compound  symmetry  system  method  remark  result
KInSb  C2/m  -  HSE06 hybrid DFT  -  calculated least direct gap 0.85 eV; calculated band gap with spin-orbit coupling 0.52 eV; calculated least direct gap with spin-orbit coupling 0.75 eV
Nb4O5(100) [P42/nmc]/W(110) [Im-3m] junction  -  -  r2SCAN+rVV10  -  work of separation 3.94 J/m²; shortest distance across 2.03 Å; contact potential -0.719 eV
KTlPb2Br6  R3  -  SCAN  -  calculated smallest direct gap 2.711 eV
Ti2MnB2  P4/mbm  -  r2SCAN meta-GGA  -  bulk modulus 239 GPa
Ce3Cu4Ge4  Immm  -  r2SCAN meta-GGA  -  states at the Fermi level 0.65 per eV per atom
SrTi(BO3)2  R-3  at T = 300 K  r2SCAN meta-GGA  -  lattice thermal conductivity within one 100 nm grain (a) 4.9 W/(m K); lattice thermal conductivity within one 100 nm grain (b) 4.9 W/(m K); lattice thermal conductivity within one 100 nm grain (c) 2.4 W/(m K)
Ba3Ca2Au3  Cmcm  -  r2SCAN meta-GGA  -  electrons per atom (filled shells, Ba 5p) 6.0; band centre from the Fermi level (filled shells, Ba 5p) -14.47 eV; electrons per atom (filled shells, Au 5d) 9.9; band centre from the Fermi level (filled shells, Au 5d) -4.74 eV
CaInBr3  -  (010) surface slab, thickness of about 14 Å, with substitution of the outermost In by Ag  HISS+SOC  -  calculated band gap 3.89 eV
IrNiCu2  P4mm  -  r2SCAN+rVV10  -  density of states within about 0.2 eV of the Fermi level 0.985 states/eV per atom; mean Fermi velocity 2.907 10⁵ m/s
La7GdO12  I212121  at 600 K  r2SCAN meta-GGA  -  lattice thermal conductivity 3.1 W/(m K); isotopically pure lattice thermal conductivity 3.1 W/(m K); lattice thermal conductivity in 100 nm grains 2.3 W/(m K); lattice thermal diffusivity 1.4 mm²/s; isochoric heat capacity 2.21 MJ/(m³ K); heat capacity weighted anharmonic linewidth percent of frequency 5.2
indium tantalate  C2/m  -  r2SCAN meta-GGA  -  elastic constant (C11) 242 GPa; elastic constant (C12) 141 GPa; elastic constant (C13) 124 GPa; elastic constant (C22) 318 GPa; elastic constant (C23) 96.7 GPa; elastic constant (C33) 306 GPa
Nb3Rh  Fm-3m  -  DFT-LDA  doubtful  mean Fermi velocity 3.556 10⁵ m/s